First-principles data

r2SCAN predicts that La2Ni4InAl (#164) has a states at the Fermi level of 0.68 per eV per atom.

r2SCAN predicts that YPd4P2 (#62) has a states at the Fermi level of 0.32 per eV per atom.